Task: estimate the r2SCAN+D3(BJ)-ATM result for BaBiBO4 (C2/m).
Answer: conventional cell volume 432.0 Å³ and number of atoms in the cell 28

Q: What does r2SCANh give for SrMg3SnN4 (Cm)?
A: The unit cell volume is 252.4 Å³, the number of formula units Z is 2 and the volume per atom is 14.02 Å³.

Q: What does GGA-PBEsol give for LaLuNi6Cu4 (P6/mmm)?
A: The volume of the conventional unit cell is 163.9 Å³ and the number of formula units Z is 1.

Q: What does r²SCAN give for ZnAlAsSe (Pmm2)?
A: The volume of the conventional unit cell (4 atoms) is 91.32 Å³.

Task: estimate the MEAM (force field) result for MoPd2 (R-3m).
Answer: conventional cell volume (hexagonal axes) 135.0 Å³, number of atoms in the cell 9 and volume per atom 15.00 Å³

Q: What does LDA give for CsRbLi4BiSb (Pmm2)?
A: The unit cell volume is 233.2 Å³ and the number of formula units Z is 1.

Task: estimate the r²SCAN result for Hf2Zr2O (P-3m1).
Answer: unit cell volume 93.72 Å³, number of formula units Z 1 and volume per atom 18.74 Å³

Q: What does r²SCAN give for alpha-SrUO4?
A: The unit cell volume (hexagonal axes) is 247.0 Å³ and the number of formula units Z is 3.

Task: estimate the GGA-PBEsol result for BaPbTa15O32 (R3).
Answer: unit cell volume (hexagonal axes, Z = 3) 1854 Å³

Q: What does GGA-PBEsol give for KSiN5O2 (P21/c)?
A: The cell volume is 569.3 Å³ and the number of atoms in the cell is 36.

Q: What does r²SCAN give for ThRu2Sn2 (I4/mmm)?
A: The volume of the unit cell is 215.8 Å³ and the number of atoms in the cell is 10.

Task: estimate the LDA result for Pt3Au (Pm-3m).
Answer: cell volume V 60.92 Å³, number of atoms in the cell 4 and volume per atom 15.23 Å³

Q: What does r²SCAN give for TiAgAu (I4mm)?
A: The unit cell volume (6 atoms) is 101.8 Å³.

Task: estimate the r2SCAN+rVV10 result for K2Pu2HfTe6 (C2/m).
Answer: unit cell volume 820.8 Å³, number of formula units Z 2 and volume per atom 37.31 Å³

Task: estimate the r²SCAN result for Ti6Rh5Au (Immm).
Answer: unit cell volume (Z = 2) 360.7 Å³

Task: estimate the GGA-PBEsol result for Hg4Se3S (P-43m).
Answer: unit cell volume (8 atoms) 224.7 Å³